DFT results

Formula	Space group	Case	Method	Binding energy of an extra zinc atom to the host lattice [eV]	Insertion voltage for a single Zn atom [V]	Relaxation volume Ω_rel of an interstitial zinc atom [Å3]	net cell magnetic moment change ΔM for one added Zn atom [μ_B]
TaGe	P213, no. 198	zinc at an interstitial site (Zn(i))	DFT-r2SCAN	-2.45	-1.22	14.6	0.00